Within DFT (r2SCAN), lithium tantalate (LiTaO$_3$) (space group Pnma) is found to have a conventional cell volume (Z = 4) of 202.8 Å³.